Calculations on ErY2CuO6 in #2 with DFT-r2SCAN yield an elastic shear modulus of 71 GPa and an elastic modulus of 185 GPa. With DFT-r2SCAN, we obtain for RbHS in #63 (under biaxial strain of -1% in the (001) plane) a lowest zone-center optical phonon frequency (negative if imaginary) of 49.25 cm⁻¹, an orientationally averaged electronic relative permittivity εr,∞ of 2.722 and a n_avg (long-wavelength limit, mean over directions) of 1.650.